* AgCuMnTe2 (Cc): r2SCANh largest local moment 4.36 μ_B, volume magnetization μ0M 0.00 T, lowest energy among non-FM spin configurations, referenced to FM -79 meV per magnetic atom
* LaLi2N3Si (C2/m): DFT (r2SCAN) ρ 4.10 g/cm³, ΔE vs. competing phases 128 meV/atom, crystal binding energy relative to isolated atoms 4.87 eV atom⁻¹